{"compound": "tetragonal Ta2NbAu", "space_group": "P4/mmm, #123", "method": "r2SCAN", "energy above hull (E_hull) [meV per atom]": 67, "E_coh per atom [eV/atom]": 6.50, "density of states at the Fermi level [per eV per atom]": 0.81, "γ_band [mJ/(mol K²)]": 7.64, "calculated density [g cm⁻³]": 15.24, "formation energy with SOC [eV/atom]": -0.080}
{"compound": "Ba3La4O9", "space_group": "R3", "method": "r2SCAN", "heat capacity at constant volume (50 K) [J/(mol K)]": 112, "heat capacity at constant volume (100 K) [J/(mol K)]": 218, "heat capacity at constant volume (200 K) [J/(mol K)]": 320, "heat capacity at constant volume (298 K) [J/(mol K)]": 357, "heat capacity at constant volume (600 K) [J/(mol K)]": 387, "heat capacity at constant volume (1000 K) [J/(mol K)]": 395}
{"compound": "Na2CuAuTe2", "space_group": "P-6m2", "method": "r2SCAN+rVV10", "energy above hull (E_hull) [meV per atom]": 51, "E_coh per atom [eV/atom]": 3.08, "density of states at the Fermi level [per eV per atom]": 0.01, "γ_band [mJ/(mol K²)]": 0.12, "calculated density [g cm⁻³]": 6.30, "formation energy with SOC [eV/atom]": -0.539}
{"compound": "monoclinic AgAu2Zn6", "space_group": "C2/m, #12", "method": "r2SCAN", "energy above hull (E_hull) [meV per atom]": 51, "E_coh per atom [eV/atom]": 2.17, "density of states at the Fermi level [per eV per atom]": 0.22, "γ_band [mJ/(mol K²)]": 4.77, "calculated density [g cm⁻³]": 10.87, "formation energy with SOC [eV/atom]": -0.119}
{"compound": "cubic NbCoNiAl", "space_group": "F-43m, #216", "system": "-1% uniaxial strain along [111]", "method": "PBEsol+DMFT", "Sommerfeld coefficient γ [mJ/(mol K²)]": 18.104}
{"compound": "rhombohedral YBiFe2O6", "space_group": "R3, #146", "method": "r2SCAN+U", "heat capacity at constant volume (50 K) [J/(mol K)]": 33, "heat capacity at constant volume (100 K) [J/(mol K)]": 86, "heat capacity at constant volume (200 K) [J/(mol K)]": 165, "heat capacity at constant volume (298 K) [J/(mol K)]": 202, "heat capacity at constant volume (600 K) [J/(mol K)]": 236, "heat capacity at constant volume (1000 K) [J/(mol K)]": 244}
{"compound": "orthorhombic Mg14NiZn", "space_group": "Amm2, #38", "method": "r2SCAN", "energy above hull (E_hull) [meV per atom]": 70, "E_coh per atom [eV/atom]": 1.86, "density of states at the Fermi level [per eV per atom]": 0.32, "γ_band [mJ/(mol K²)]": 12.2, "calculated density [g cm⁻³]": 2.33}
{"compound": "hexagonal Ba5Al5Sn", "space_group": "P-6m2, #187", "method": "r2SCAN", "energy above hull (E_hull) [meV per atom]": 0.0, "E_coh per atom [eV/atom]": 3.30, "density of states at the Fermi level [per eV per atom]": 0.32, "γ_band [mJ/(mol K²)]": 8.4, "calculated density [g cm⁻³]": 4.36, "formation energy with SOC [eV/atom]": -0.442}
{"compound": "trigonal GaCrMoTe4", "space_group": "P3m1, #156", "method": "PET-OMat, harmonic, on a structure that the potential relaxed and DFT didn't", "upper-to-lower edge frequency ratio of the lowest phonon band gap (machine-learning potential, 1 if no gap)": 1.04, "MLIP zero-point energy E_ZPE [meV per atom]": 25.2, "vibrational entropy at 298 K by a learned potential [J/(mol K)]": 276.5}
{"compound": "monoclinic FeAuSb4(010) slab", "space_group": "P21/c, #14", "system": "9.6 Å film", "method": "PBEsol+DMFT", "Sommerfeld coefficient γ [mJ/(mol K²)]": 7.092}
{"compound": "tetragonal LaEuTe4", "space_group": "P4mm, #99", "method": "r2SCAN+rVV10", "energy above hull (E_hull) [meV per atom]": 0.0, "E_coh per atom [eV/atom]": 4.28, "density of states at the Fermi level [per eV per atom]": 0.72, "γ_band [mJ/(mol K²)]": 10.26, "calculated density [g cm⁻³]": 7.05, "formation energy with SOC [eV/atom]": -1.505}
{"compound": "trigonal Co2Ga2Se5", "space_group": "P-3m1, #164", "method": "PBEsol+DMFT", "Sommerfeld coefficient γ [mJ/(mol K²)]": 45.414}
{"compound": "beta-germanium disulfide (GeS2)", "lab value": "GeS2 (phase not stated): heat capacity 15.702 cal/(mol K) (298 K)", "method": "r2SCAN+rVV10", "heat capacity at constant volume (50 K) [J/(mol K)]": 19.5, "heat capacity at constant volume (100 K) [J/(mol K)]": 36.3, "heat capacity at constant volume (200 K) [J/(mol K)]": 57.0, "heat capacity at constant volume (298 K) [J/(mol K)]": 65.4, "heat capacity at constant volume (600 K) [J/(mol K)]": 72.3, "heat capacity at constant volume (1000 K) [J/(mol K)]": 73.8}
{"compound": "hexagonal Mo3VS8", "space_group": "P-6m2, #187", "system": "at 4.5 GPa", "method": "PBEsol+DMFT", "Sommerfeld coefficient γ [mJ/(mol K²)]": 10.79}
{"compound": "tetragonal BaCaMo2O8", "space_group": "I-4, #82", "method": "r2SCAN", "average linear CTE at 300 K [ppm/K]": 14.24, "average Grüneisen parameter at 300 K": 1.422, "constant-pressure heat capacity (Cp) at 300 K [J/(mol K)]": 233.6, "entropy (298.15 K) [J/(mol K)]": 275.8}
{"compound": "orthorhombic KHg6", "space_group": "Pnma, #62", "method": "r2SCAN", "energy above hull (E_hull) [meV per atom]": 0.0, "E_coh per atom [eV/atom]": 0.69, "density of states at the Fermi level [per eV per atom]": 0.28, "γ_band [mJ/(mol K²)]": 4.69, "calculated density [g cm⁻³]": 10.28, "formation energy with SOC [eV/atom]": -0.177}